Computed values

Formula, Symmetry, System, Theory, Remark, Substitutional energy [eV]
MgHg2Te3, Cc, "Sb substituting for Te (site 1 of 3), 1 in 18", TM, doubtful: it includes the strain energy of another functional's geometry, 1.36
In2Si2O7, C2/m, "Fe substituting for Si, 1 in 8", r2SCAN+rVV10, -, 6.31
FeZrBr6, "C2/m, monoclinic", "In(Fe), 1 in 4", DFT-LDA, doubtful: it includes the strain energy of another functional's geometry, -0.90
Ti3Co2Au3, "P-62m, hexagonal", "Cd(Au), 1 in 9", optB88-vdW, doubtful: it includes the strain energy of another functional's geometry, 0.42
1T-NbSe2, -, "Sr(Nb), 1 in 9", SevenNet-l3i5 (machine-learned potential), doubtful: it includes the strain energy of another functional's geometry, 0.26
La2HfO5, "Cmcm, orthorhombic", "Y(La), 1 in 8", HSE06 hybrid DFT, -, -0.37
Sn4SbAs2, "I-42m, tetragonal", "In(Sb), 1 in 5", r2SCAN meta-GGA, -, -0.26
Sn2TiO4, "P4_2/mbc, tetragonal", "Ir(Sn), 1 in 8", MS-B86bl, doubtful: it includes the strain energy of another functional's geometry, 4.85
In2AsSb, "I-42d, tetragonal", "P(As), 1 in 8", DFT (PBEsol), -, 0.04
RuO2, Pa-3, "W substituting for Ru, 1 in 8", DFT-LDA, doubtful: it includes the strain energy of another functional's geometry, -2.44
Ca2WO5, C2, "Cd substituting for Ca, 1 in 8", vdW-DF2, doubtful: it includes the strain energy of another functional's geometry, 4.94
TiPdSi, "Pnma, orthorhombic", "Bi(Ti), 1 in 8", r2SCAN meta-GGA, -, 4.22